Calculated properties

[GFN1-xTB (tight binding)] Al3BP3As in Pmm2, +0.5% biaxial strain in the (001) plane: cell volume per atom = 19 Å3/atom
[PET-OMat-S (machine-learned potential)] Mo₄Fe in I4/m: cell volume per atom = 15 Å3/atom